Simulation summary

| crystal | symmetry | method | result |
|---|---|---|---|
| Sr2Al7Si | P-4m2 | DFT-r2SCAN | electric field gradient (EFG) V_zz at strontium nuclei 1.19 ×10²¹ V/m²; asymmetry parameter η of the Sr EFG tensor 0.74; size of the Sr NMR quadrupolar coupling C_Q 8.76 MHz; highest zero-field quadrupole resonance frequency of the Sr nuclei 1.39 MHz; electric field gradient (EFG) V_zz at silicon nuclei -3.64 ×10²¹ V/m²; asymmetry parameter η of the Si EFG tensor 0.00 |
| Pd2Pt6In | C2/m, #12 | DFT-r2SCAN | mean imaginary part of the interband dielectric function from 800 to 2500 nm 48 |